Simulation summary

tetragonal CaSn4Te5 (I4/mmm), mobile holes (h⁺) by HSE06 + SOC → thermopower at 300 K for a doping level of 1e+18 cm⁻³ 286 μV/K, thermopower at 300 K for a doping level of 1e+19 cm⁻³ 126 μV/K, thermopower at 300 K for a doping level of 1e+20 cm⁻³ 68 μV/K
α-Zn2P2O7 by r²SCAN → compression modulus 110 GPa